First-principles data

When Cr3S4 (C2/m) is measured, the density is 4.12 g/cm³ (brezinaite, X-ray density). We ran r2SCAN on brezinaite (Cr3S4) (space group C2/m) and found that its ρ is 4.03 g cm⁻³, its decomposition energy (negative if stable) is -11 meV per atom, its cohesive energy is 4.20 eV atom⁻¹ and its electronic density of states at the Fermi level N(E_F) is 0.19 per eV per atom. We ran r2SCAN+rVV10 on amorphous Zn0.46Mg0.28Hf0.21In0.05O1.235 (remark: a learned potential made the glass) and found that its mass density is 6.055 g cm⁻³, its Young's modulus E is 106.418 GPa, its average cation coordination number is 4.836, its mean bond length is 2.036 angstrom and its ΔE_form is -2.471 eV atom⁻¹. We ran r2SCAN+rVV10 on amorphous HfSiAlOxNy (Hf:Si:Al = 56:27:17, O:N = 94:6) (remark: a learned potential made the glass) and found that its mass density is 6.67 g cm⁻³. When TiTa2O6 (space group C2/m) is calculated with r2SCAN+U, the ρ is 8.10 g cm⁻³ and the decomposition energy (negative if stable) is 35 meV per atom. We ran r2SCAN on TiPdRhGa (space group I-4m2) and found that its ρ is 9.442 g cm⁻³, its mean nearest-neighbour distance is 2.692 angstrom, its lattice constant a is 3.984 angstrom, its lattice parameter c is 7.245 angstrom and its mean distance d_avg of the 12 nearest atoms from the Pd site is 2.734 angstrom. As measured, AgCd2GaSe4 (orthorhombic wurtzite superstructure) has a density of 5.763 g/cm³ (calculated from lattice parameters). When AgCd2GaSe4 (space group I-42m) is calculated with r2SCAN+rVV10, the ρ is 5.64 g cm⁻³, the decomposition energy (negative if stable) is 2 meV per atom and the cohesive energy is 3.07 eV atom⁻¹. We ran r2SCAN on LaAgAu2 (space group Fm-3m) and found that its ρ is 11.8 g cm⁻³. We ran r2SCAN on NiCrO4 (space group Cmcm) and found that its ρ is 4.27 g cm⁻³, its decomposition energy (negative if stable) is -91 meV per atom and its cohesive energy is 4.90 eV atom⁻¹. Measurements on PbO2 (P42/mnm) find a density of 9.375 g/cm³ (β, single crystal). When plattnerite (PbO2) is calculated with r2SCAN, the ρ is 9.39 g cm⁻³. When BaGaGe (space group P-6m2) is calculated with r2SCAN, the ρ is 5.59 g cm⁻³. When SrGa2TiN4 (space group P3121) is calculated with r2SCAN, the ρ is 5.22 g cm⁻³, the decomposition energy (negative if stable) is 151 meV per atom and the cohesive energy is 4.89 eV atom⁻¹. When BaTi4Cu2 (space group P63/mmc) is calculated with r2SCAN, the ρ is 4.88 g cm⁻³, the decomposition energy (negative if stable) is 256 meV per atom, the cohesive energy is 3.92 eV atom⁻¹ and the electronic density of states at the Fermi level N(E_F) is 0.84 per eV per atom. We ran r2SCAN on RuPt4 (space group R-3m) and found that its ρ is 19.58 g cm⁻³, its cohesive energy is 5.80 eV atom⁻¹ and its electronic density of states at the Fermi level N(E_F) is 1.381 per eV per atom. We ran r2SCAN on Ba3Ir2O9 (space group R3m) and found that its ρ is 7.45 g cm⁻³, its decomposition energy (negative if stable) is 16 meV per atom and its cohesive energy is 5.18 eV atom⁻¹. When Sn2GeSiO8 (space group I-4) is calculated with r2SCAN, the ρ is 6.401 g cm⁻³, the mean nearest-neighbour distance is 1.778 angstrom, the lattice constant a is 4.746 angstrom and the lattice parameter c is 10.74 angstrom. We ran r2SCAN on Hf2Cr4Ge5 (space group Ibam) and found that its ρ is 8.91 g cm⁻³. When Co2IrSn (space group F-43m) is calculated with r2SCAN, the ρ is 12.54 g cm⁻³, the decomposition energy (negative if stable) is 179 meV per atom, the cohesive energy is 4.91 eV atom⁻¹ and the electronic density of states at the Fermi level N(E_F) is 0.66 per eV per atom. When Bi8Rh8O27 (space group R3m) is calculated with r2SCAN, the ρ is 9.13 g cm⁻³, the decomposition energy (negative if stable) is 5 meV per atom, the cohesive energy is 4.34 eV atom⁻¹ and the electronic density of states at the Fermi level N(E_F) is 0.42 per eV per atom. When amorphous AlSiOxNy (Al:Si = 63:37, O:N = 71:29) is calculated with a learned potential, the mass density is 2.853 g cm⁻³, the atomic number density ρ_0 is 84.796 atoms/nm³ and the average cation coordination number is 4.206. When Zn5Ga12O2N14 (space group Imm2) is calculated with HSEsol, the ρ is 5.43 g cm⁻³ and the decomposition energy (negative if stable) is 89 meV per atom. When V3ZnN (space group Pm-3m) (no spin) is calculated with r2SCAN, the ρ is 6.47 g cm⁻³, the cohesive energy is 4.62 eV atom⁻¹ and the electronic density of states at the Fermi level N(E_F) is 1.704 per eV per atom. In the lab, PuAl3 (Pm-3m) shows a density of 6.862 g/cm³ (cubic, form stable above 1483 K, X-ray density). When L12 PuAl3 is calculated with r2SCAN, the ρ is 7.00 g cm⁻³. When amorphous Ta0.52Ge0.48O2.26 is calculated with r2SCAN+rVV10 (remark: a learned potential made the glass), the mass density is 5.78 g cm⁻³. We ran r2SCAN on WC-type CrC (space group P-6m2) and found that its ρ is 6.49 g cm⁻³, its cohesive energy is 5.47 eV atom⁻¹ and its electronic density of states at the Fermi level N(E_F) is 0.30 per eV per atom. In the lab, IrSbTe (P213) shows a density of 11.2 g/cm³ (pyrite type, 298 K, ordered, X-ray density). We ran r2SCAN+D4 on IrSbTe (space group P213) and found that its ρ is 11.06 g cm⁻³ and its decomposition energy (negative if stable) is -99 meV per atom. When NaZnP (space group P4/nmm) is calculated with r2SCAN, the ρ is 3.55 g cm⁻³, the decomposition energy (negative if stable) is 21 meV per atom and the cohesive energy is 2.51 eV atom⁻¹. When Fe4RhPd4 (space group I4/mmm) is calculated with r2SCAN, the ρ is 10 g cm⁻³. We ran r2SCAN+rVV10 on amorphous HfAlZrOxNy (Hf:Al:Zr = 49:29:22, O:N = 55:45) (remark: a learned potential made the glass) and found that its mass density is 7.34 g cm⁻³. When amorphous In0.72Sn0.28O1.64 is calculated with r2SCAN+rVV10 (remark: a learned potential made the glass), the mass density is 6.832 g cm⁻³, the Young's modulus E is 121.269 GPa, the average cation coordination number is 5.777, the mean bond length is 2.138 angstrom and the ΔE_form is -1.784 eV atom⁻¹. We ran r2SCAN+rVV10 on Ruddlesden–Popper Sr3Ti2O7 (space group I4/mmm) and found that its ρ is 5.09 g cm⁻³, its decomposition energy (negative if stable) is -2 meV per atom and its cohesive energy is 6.43 eV atom⁻¹. When NaLaPdO3 (space group C2/m) is calculated with r2SCAN, the ρ is 6.17 g cm⁻³, the decomposition energy (negative if stable) is 39 meV per atom and the cohesive energy is 5.08 eV atom⁻¹. When amorphous Co75B14Fe11 is calculated with r2SCAN (remark: a learned potential made the glass), the mass density is 8.39 g cm⁻³.